orthorhombic AgF7Sr3 [Cmcm]; r²SCAN; rms displacement of F along the a axis at 298 K 0.113 angstrom; root-mean-square displacement of fluorine atoms along b at 298 K 0.154 angstrom; u_rms of F along c at 298 K 0.114 angstrom
tetragonal InIr2Nb2Sb [I-42d]; r²SCAN; u_rms of Nb along c at 298 K 0.058 angstrom; rms vibrational amplitude of niobium in a direction perpendicular to c at 298 K 0.058 angstrom; u_rms of Ir along c at 298 K 0.059 angstrom; rms vibrational amplitude of iridium in a direction perpendicular to c at 298 K 0.059 angstrom; u_rms of In along c at 298 K 0.066 angstrom; rms vibrational amplitude of indium in a direction perpendicular to c at 298 K 0.067 angstrom
tetragonal Cu2ZnSnS4 (CZTS) [P-42c]; r²SCAN; u_rms of S along c at 298 K 0.096 angstrom; rms vibrational amplitude of sulfur in a direction perpendicular to c at 298 K 0.094 angstrom
ZnGaON [Pmc21]; r²SCAN; rms displacement of Zn along the a axis at 298 K 0.081 angstrom; root-mean-square displacement of zinc atoms along b at 298 K 0.074 angstrom; u_rms of Zn along c at 298 K 0.076 angstrom; rms displacement of Ga along the a axis at 298 K 0.062 angstrom; root-mean-square displacement of gallium atoms along b at 298 K 0.067 angstrom; u_rms of Ga along c at 298 K 0.067 angstrom
monoclinic Fe5K7S10 [C2/c]; r²SCAN+rVV10; rms displacement of K along the a axis at 298 K 0.160 angstrom; root-mean-square displacement of potassium atoms along b at 298 K 0.154 angstrom; u_rms of K along c at 298 K 0.148 angstrom; rms displacement of Fe along the a axis at 298 K 0.105 angstrom; root-mean-square displacement of iron atoms along b at 298 K 0.120 angstrom; u_rms of Fe along c at 298 K 0.115 angstrom
SrRuVO6 [P3]; r²SCAN; u_rms of Sr along c at 298 K 0.082 angstrom; rms vibrational amplitude of strontium in a direction perpendicular to c at 298 K 0.103 angstrom; u_rms of Ru along c at 298 K 0.085 angstrom; rms vibrational amplitude of ruthenium in a direction perpendicular to c at 298 K 0.071 angstrom; u_rms of V along c at 298 K 0.090 angstrom; rms vibrational amplitude of vanadium in a direction perpendicular to c at 298 K 0.079 angstrom
rhombohedral Al9Sr5 [R-3m]; r²SCAN; u_rms of Sr along c at 298 K 0.110 angstrom; rms vibrational amplitude of strontium in a direction perpendicular to c at 298 K 0.099 angstrom; u_rms of Al along c at 298 K 0.098 angstrom; rms vibrational amplitude of aluminum in a direction perpendicular to c at 298 K 0.100 angstrom
orthorhombic TiW [Cmmm]; r²SCAN; rms displacement of Ti along the a axis at 298 K 0.075 angstrom; root-mean-square displacement of titanium atoms along b at 298 K 0.081 angstrom; u_rms of Ti along c at 298 K 0.070 angstrom; rms displacement of W along the a axis at 298 K 0.059 angstrom; root-mean-square displacement of tungsten atoms along b at 298 K 0.068 angstrom; u_rms of W along c at 298 K 0.062 angstrom
monoclinic FeSbSe [P2_1/c]; r²SCAN; rms displacement of Se along the a axis at 298 K 0.061 angstrom; root-mean-square displacement of selenium atoms along b at 298 K 0.060 angstrom; u_rms of Se along c at 298 K 0.060 angstrom
perovskite CaO3Tc; r²SCAN; rms displacement of O along the a axis at 298 K 0.077 angstrom; root-mean-square displacement of oxygen atoms along b at 298 K 0.079 angstrom; u_rms of O along c at 298 K 0.077 angstrom
La2CoCrO6 [P21/c]; r²SCAN+U; rms displacement of Cr along the a axis at 298 K 0.053 angstrom; root-mean-square displacement of chromium atoms along b at 298 K 0.053 angstrom; u_rms of Cr along c at 298 K 0.054 angstrom; rms displacement of O along the a axis at 298 K 0.077 angstrom; root-mean-square displacement of oxygen atoms along b at 298 K 0.082 angstrom; u_rms of O along c at 298 K 0.077 angstrom
skutterudite Ir2Se3Sn3; r²SCAN; u_rms of Sn along c at 298 K 0.076 angstrom; rms vibrational amplitude of tin in a direction perpendicular to c at 298 K 0.076 angstrom; u_rms of Ir along c at 298 K 0.059 angstrom; rms vibrational amplitude of iridium in a direction perpendicular to c at 298 K 0.061 angstrom; u_rms of Se along c at 298 K 0.071 angstrom; rms vibrational amplitude of selenium in a direction perpendicular to c at 298 K 0.071 angstrom
tetragonal Ba2O4Ta [I4/mmm]; r²SCAN; u_rms of Ba along c at 298 K 0.078 angstrom; rms vibrational amplitude of barium in a direction perpendicular to c at 298 K 0.084 angstrom; u_rms of Ta along c at 298 K 0.062 angstrom; rms vibrational amplitude of tantalum in a direction perpendicular to c at 298 K 0.054 angstrom; u_rms of O along c at 298 K 0.084 angstrom; rms vibrational amplitude of oxygen in a direction perpendicular to c at 298 K 0.088 angstrom
β-tin tetraborate; r²SCAN; rms displacement of O along the a axis at 298 K 0.062 angstrom; root-mean-square displacement of oxygen atoms along b at 298 K 0.066 angstrom; u_rms of O along c at 298 K 0.063 angstrom
orthorhombic CdK2Pb [Cmcm]; r²SCAN; rms displacement of K along the a axis at 298 K 0.199 angstrom; root-mean-square displacement of potassium atoms along b at 298 K 0.204 angstrom; u_rms of K along c at 298 K 0.192 angstrom; rms displacement of Cd along the a axis at 298 K 0.201 angstrom; root-mean-square displacement of cadmium atoms along b at 298 K 0.160 angstrom; u_rms of Cd along c at 298 K 0.166 angstrom
Cs3Bi2 [C2/c]; r²SCAN+rVV10; rms displacement of Cs along the a axis at 298 K 0.196 angstrom; root-mean-square displacement of cesium atoms along b at 298 K 0.199 angstrom; u_rms of Cs along c at 298 K 0.192 angstrom; rms displacement of Bi along the a axis at 298 K 0.169 angstrom; root-mean-square displacement of bismuth atoms along b at 298 K 0.195 angstrom; u_rms of Bi along c at 298 K 0.164 angstrom
orthorhombic Ag2AlF5 [Immm]; r²SCAN; rms displacement of F along the a axis at 298 K 0.121 angstrom; root-mean-square displacement of fluorine atoms along b at 298 K 0.129 angstrom; u_rms of F along c at 298 K 0.137 angstrom
D022 Pd3Ta [I4/mmm]; r²SCAN; u_rms of Ta along c at 298 K 0.062 angstrom; rms vibrational amplitude of tantalum in a direction perpendicular to c at 298 K 0.061 angstrom; u_rms of Pd along c at 298 K 0.065 angstrom; rms vibrational amplitude of palladium in a direction perpendicular to c at 298 K 0.063 angstrom
rhombohedral La4O12Ti3 [R-3]; r²SCAN; u_rms of La along c at 298 K 0.081 angstrom; rms vibrational amplitude of lanthanum in a direction perpendicular to c at 298 K 0.076 angstrom; u_rms of Ti along c at 298 K 0.063 angstrom; rms vibrational amplitude of titanium in a direction perpendicular to c at 298 K 0.062 angstrom; u_rms of O along c at 298 K 0.094 angstrom; rms vibrational amplitude of oxygen in a direction perpendicular to c at 298 K 0.087 angstrom
orthorhombic BaMg2O3 [Immm]; r²SCAN; rms displacement of O along the a axis at 298 K 0.081 angstrom; root-mean-square displacement of oxygen atoms along b at 298 K 0.074 angstrom; u_rms of O along c at 298 K 0.084 angstrom
Ca2ZnAsN [P21/m]; r²SCAN; rms displacement of As along the a axis at 298 K 0.090 angstrom; root-mean-square displacement of arsenic atoms along b at 298 K 0.077 angstrom; u_rms of As along c at 298 K 0.107 angstrom; rms displacement of N along the a axis at 298 K 0.080 angstrom; root-mean-square displacement of nitrogen atoms along b at 298 K 0.091 angstrom; u_rms of N along c at 298 K 0.099 angstrom
rhombohedral MgO3Pd [R3c]; r²SCAN; u_rms of Mg along c at 298 K 0.070 angstrom; rms vibrational amplitude of magnesium in a direction perpendicular to c at 298 K 0.066 angstrom; u_rms of Pd along c at 298 K 0.050 angstrom; rms vibrational amplitude of palladium in a direction perpendicular to c at 298 K 0.049 angstrom; u_rms of O along c at 298 K 0.069 angstrom; rms vibrational amplitude of oxygen in a direction perpendicular to c at 298 K 0.065 angstrom
triclinic CrSe6V3 [P-1]; r²SCAN; rms displacement of Cr along the a axis at 298 K 0.088 angstrom; root-mean-square displacement of chromium atoms along b at 298 K 0.087 angstrom; u_rms of Cr along c at 298 K 0.086 angstrom; rms displacement of V along the a axis at 298 K 0.098 angstrom; root-mean-square displacement of vanadium atoms along b at 298 K 0.104 angstrom; u_rms of V along c at 298 K 0.095 angstrom
trigonal CaF6MgNi [P-31c]; r²SCAN+U; u_rms of Ca along c at 298 K 0.078 angstrom; rms vibrational amplitude of calcium in a direction perpendicular to c at 298 K 0.089 angstrom; u_rms of Mg along c at 298 K 0.097 angstrom; rms vibrational amplitude of magnesium in a direction perpendicular to c at 298 K 0.081 angstrom; u_rms of Ni along c at 298 K 0.092 angstrom; rms vibrational amplitude of nickel in a direction perpendicular to c at 298 K 0.077 angstrom
orthorhombic H4I2MgS2 [Cmm2]; r²SCAN+rVV10; rms displacement of Mg along the a axis at 298 K 0.160 angstrom; root-mean-square displacement of magnesium atoms along b at 298 K 0.160 angstrom; u_rms of Mg along c at 298 K 0.140 angstrom; rms displacement of H along the a axis at 298 K 0.268 angstrom; root-mean-square displacement of hydrogen atoms along b at 298 K 0.291 angstrom; u_rms of H along c at 298 K 0.313 angstrom
ZnMnP2O7 [P21/c]; r²SCAN+U; rms displacement of Zn along the a axis at 298 K 0.078 angstrom; root-mean-square displacement of zinc atoms along b at 298 K 0.074 angstrom; u_rms of Zn along c at 298 K 0.093 angstrom; rms displacement of Mn along the a axis at 298 K 0.081 angstrom; root-mean-square displacement of manganese atoms along b at 298 K 0.075 angstrom; u_rms of Mn along c at 298 K 0.093 angstrom
rhombohedral Cr2GeNiO6 [R3]; r²SCAN+U; u_rms of O along c at 298 K 0.065 angstrom; rms vibrational amplitude of oxygen in a direction perpendicular to c at 298 K 0.061 angstrom
orthorhombic BaSi2 [Pnma]; r²SCAN; rms displacement of Ba along the a axis at 298 K 0.117 angstrom; root-mean-square displacement of barium atoms along b at 298 K 0.111 angstrom; u_rms of Ba along c at 298 K 0.112 angstrom; rms displacement of Si along the a axis at 298 K 0.119 angstrom; root-mean-square displacement of silicon atoms along b at 298 K 0.119 angstrom; u_rms of Si along c at 298 K 0.115 angstrom
monoclinic O5PtSe2 [C2/c]; r²SCAN+rVV10; rms displacement of Pt along the a axis at 298 K 0.093 angstrom; root-mean-square displacement of platinum atoms along b at 298 K 0.097 angstrom; u_rms of Pt along c at 298 K 0.104 angstrom; rms displacement of Se along the a axis at 298 K 0.098 angstrom; root-mean-square displacement of selenium atoms along b at 298 K 0.097 angstrom; u_rms of Se along c at 298 K 0.109 angstrom
orthorhombic BaGa2S2Se2 [Cccm]; r²SCAN+rVV10; rms displacement of Ba along the a axis at 298 K 0.141 angstrom; root-mean-square displacement of barium atoms along b at 298 K 0.112 angstrom; u_rms of Ba along c at 298 K 0.106 angstrom; rms displacement of Ga along the a axis at 298 K 0.088 angstrom; root-mean-square displacement of gallium atoms along b at 298 K 0.114 angstrom; u_rms of Ga along c at 298 K 0.121 angstrom
HfTi5N5 [C2/m]; r²SCAN; rms displacement of Hf along the a axis at 298 K 0.047 angstrom; root-mean-square displacement of hafnium atoms along b at 298 K 0.047 angstrom; u_rms of Hf along c at 298 K 0.049 angstrom; rms displacement of Ti along the a axis at 298 K 0.057 angstrom; root-mean-square displacement of titanium atoms along b at 298 K 0.060 angstrom; u_rms of Ti along c at 298 K 0.056 angstrom
VF4 [P21/c]; r²SCAN+U+rVV10; rms displacement of V along the a axis at 298 K 0.103 angstrom; root-mean-square displacement of vanadium atoms along b at 298 K 0.087 angstrom; u_rms of V along c at 298 K 0.079 angstrom; rms displacement of F along the a axis at 298 K 0.131 angstrom; root-mean-square displacement of fluorine atoms along b at 298 K 0.132 angstrom; u_rms of F along c at 298 K 0.128 angstrom